First-principles data

* CoEuMnP2 (space group I-4m2): MACE-MPA-0 (machine-learned potential) unit cell volume (10 atoms) 150.7 Å³, volume per atom 15.07 Å³
* MgMnSb2 (space group P4/nmm): PBEsol unit cell volume 172.7 Å³, number of atoms in the cell 8
* calcite-type aluminum orthoborate: r²SCAN unit cell volume (hexagonal axes) 237.0 Å³, number of formula units Z 6
* CaZnAsH (space group R-3m): PET-OMat-S (machine-learned potential) unit cell volume (hexagonal axes) 436.5 Å³, number of atoms in the cell 24, volume per atom 18.19 Å³
* NbRuIr2 (space group P4/mmm): PBEsol unit cell volume 57.95 Å³, number of formula units Z 1
* TaMo3 (space group Fm-3m): r²SCAN unit cell volume 257.9 Å³, number of formula units Z 4
* Cu3O (space group P-31m): HISS unit cell volume 87.72 Å³, number of formula units Z 2
* L12 trinickel silicide: r²SCAN unit cell volume (Z = 1) 41.64 Å³